DFT results

Formula & Space group & Method & Result \\
\hline
ordered BaAgSb$_{0.5}$P$_{0.5}$ & P$\bar{6}$m2 & r2SCAN+rVV10 & elastic constant C$_{11}$ 111 GPa; elastic constant C$_{12}$ 40.9 GPa; elastic constant C$_{13}$ 27.3 GPa; elastic constant C$_{33}$ 66.9 GPa; elastic constant C$_{44}$ 29.8 GPa \\
Ba$_4$YCo$_3$O$_{12}$ & Cm & r2SCAN+U & elastic constant C$_{46}$ -1.9 GPa \\
Cu2As2O7 & C2/m & DFT-r2SCAN & elastic constant C$_{11}$ 76.1 GPa; elastic constant C$_{12}$ 42.8 GPa; elastic constant C$_{13}$ 63.8 GPa; elastic constant C$_{22}$ 230 GPa; elastic constant C$_{23}$ 122 GPa; elastic constant C$_{33}$ 203 GPa \\
NbPtZn & Immm & DFT-r2SCAN & elastic constant C$_{11}$ 350 GPa; elastic constant C$_{12}$ 114 GPa; elastic constant C$_{13}$ 149 GPa; elastic constant C$_{22}$ 370 GPa; elastic constant C$_{23}$ 117 GPa; elastic constant C$_{33}$ 337 GPa \\
GdPtBi & F$\bar{4}$3m & r2SCAN+rVV10 & elastic constant C$_{11}$ 163 GPa; elastic constant C$_{12}$ 67.4 GPa; elastic constant C$_{44}$ 44.2 GPa \\
Sr2Ca2Pd3 & C2/m & DFT-r2SCAN & elastic constant C$_{11}$ 45.1 GPa; elastic constant C$_{12}$ 37.9 GPa; elastic constant C$_{13}$ 25.3 GPa; elastic constant C$_{22}$ 76.1 GPa; elastic constant C$_{23}$ 39.2 GPa; elastic constant C$_{33}$ 43.6 GPa \\
V$_2$RuRh$_3$ & P2/m & DFT-r2SCAN & elastic constant C$_{11}$ 456 GPa; elastic constant C$_{12}$ 157 GPa; elastic constant C$_{13}$ 170 GPa; elastic constant C$_{22}$ 474 GPa; elastic constant C$_{23}$ 143 GPa; elastic constant C$_{33}$ 479 GPa \\
Ti$_5$Pd$_4$In & Pmmm & DFT-r2SCAN & elastic constant C$_{11}$ 250 GPa; elastic constant C$_{12}$ 118 GPa; elastic constant C$_{13}$ 70.4 GPa; elastic constant C$_{22}$ 220 GPa; elastic constant C$_{23}$ 131 GPa; elastic constant C$_{33}$ 212 GPa \\